{"formula": "TiWAlC", "sg": "P6̄m2", "case": "under uniaxial strain of +0.5% in the [11̄00] direction", "xc": "r2SCAN meta-GGA", "mean transverse strain [%]": -0.122}
{"formula": "BaRh₂Sn", "sg": "R3̄m", "case": "under uniaxial strain of -1.5% in the [0001] direction", "xc": "r2SCAN meta-GGA", "mean transverse strain [%]": 0.168}
{"formula": "ordered In₀.₇₅Ga₀.₂₅Se", "sg": "P3m1", "case": "under uniaxial strain of -0.8% in the [112̄0] direction", "xc": "r²SCAN+D3(BJ)", "mean transverse strain [%]": 0.217}
{"formula": "ordered Hg₀.₆Zn₀.₄Te", "sg": "I4̄m2", "case": "under uniaxial strain of +2.4% in the [001] direction", "xc": "r2SCAN meta-GGA", "mean transverse strain [%]": -0.914}
{"formula": "ordered Sc₀.₅In₀.₅N", "sg": "P3m1", "case": "under uniaxial strain of -2.4% in the [0001] direction", "xc": "r2SCAN meta-GGA", "mean transverse strain [%]": 0.786}
{"formula": "9R-barium ruthenate", "case": "under uniaxial strain of -1.2% in the [112̄0] direction", "xc": "r2SCAN meta-GGA", "mean transverse strain [%]": 0.352}
{"formula": "ordered BaSe₀.₇₅Te₀.₂₅", "sg": "I4/mmm", "case": "under uniaxial strain of +1% in the [110] direction", "xc": "r2SCAN meta-GGA", "mean transverse strain [%]": -0.289}
{"formula": "D019 WCo₃", "sg": "P6₃/mmc", "case": "under uniaxial strain of -2% in the [0001] direction", "xc": "r2SCAN meta-GGA", "mean transverse strain [%]": 0.366}
{"formula": "Zr4Ru2NiGa", "sg": "R-3m", "case": "-0.8% uniaxial strain along [0001]", "xc": "r2SCAN meta-GGA", "mean transverse strain [%]": 0.293}
{"formula": "RbMgCuTe₂", "sg": "I4̄m2", "case": "under uniaxial strain of +3% in the [110] direction", "xc": "HSE06 hybrid DFT", "mean transverse strain [%]": -0.816}
{"formula": "HfTiP", "sg": "P6̄2m", "case": "under uniaxial strain of -1% in the [112̄0] direction", "xc": "r2SCAN meta-GGA", "mean transverse strain [%]": 0.268}
{"formula": "beryllium selenide", "sg": "P4₂/mnm", "case": "under uniaxial strain of +2% in the [001] direction", "xc": "r2SCAN meta-GGA", "mean transverse strain [%]": -0.521}